DFT results

TaNb2W [No. 216] by r²SCAN → DOS at EF with SOC 1.05 per eV per atom, cohesive energy including spin-orbit coupling 6.98 eV per atom
Li2HgP4O12 [No. 14] by r2SCAN+SOC → spin splitting ΔEVB 0.00 meV, valence-band spin-splitting coefficient α 0.00 eV Å, conduction-band spin splitting 0.00 meV, CB spin-splitting coefficient α 0.00 eV Å
C12H28B10Si2 [C2/m] by r2SCAN+rVV10 → per-atom electron population of the occupied Si(3p) states 1.9, centroid of the occupied Si 3p PDOS (E_VBM = 0) -3.92 eV, per-atom electron population of the occupied B(2p) states 2.3, centroid of the occupied B 2p PDOS (E_VBM = 0) -3.90 eV, per-atom electron population of the occupied C(2p) states 3.4, centroid of the occupied C 2p PDOS (E_VBM = 0) -3.24 eV
CaLaFeTaO6 [No. 7] by r2SCAN+U → B0 157 GPa